Compound & Space group & Functional & States at the Fermi level [per eV per atom] \\
\hline
Hf2Cr2Si2C & C2/m & r²SCAN & 0.59 \\
orthorhombic Y2RuSn2 & Ibam & r²SCAN & 0.47 \\
Ti5FeIr4 & P4/mmm & r²SCAN & 0.77 \\
Cr6AlSi & Pm-3 & r²SCAN & 0.44 \\
monoclinic NbRhPt4 & C2/m & r²SCAN & 0.85 \\
monoclinic Rb4AuBr7 & C2/m & r2SCAN+rVV10 & 0.063 \\
monoclinic Ce2RhIr & P21/m & r²SCAN & 1.22 \\
orthorhombic Sr3Au4Si4 & Immm & r²SCAN & 0.43 \\
tetragonal Hf4Fe3Cu & P4/mmm & r²SCAN & 0.55 \\
UHfSe4 & C2/m & r2SCAN+rVV10 & 0.38 \\
FeBON & P4/nmm & r²SCAN & 0.091 \\
hexagonal CeIBr & P63/mmc & r2SCAN+rVV10 & 0.30 \\
orthorhombic Mg3Ag3Ga8 & Immm & r²SCAN & 0.20 \\
cubic Ti2C (dititanium carbide) & Fd-3m & r²SCAN & 0.38 \\
NbMo2B4 & Immm & r²SCAN & 0.34 \\
Au8Zn2Ga & C2/m & r²SCAN & 0.26 \\
tetragonal Ti3WCo2 & P4/mmm & r²SCAN & 0.71 \\
orthorhombic FeNbTe2 & Pmna & r2SCAN+rVV10 & 0.37 \\
Ba2CuTaS5 & Cmc21 & r²SCAN & 0.10 \\
tetragonal CaBi & P4/mmm & r2SCAN+rVV10 & 0.32 \\
trigonal Y3Ag2Ga & P-3m1 & r²SCAN & 0.69 \\
cubic MgPd2Bi & Fm-3m & r²SCAN & 0.33 \\
orthorhombic CaPd & Pnma & r²SCAN & 0.32 \\
rhombohedral Mn2Co5Ga3 & R-3m & r²SCAN & 0.45 \\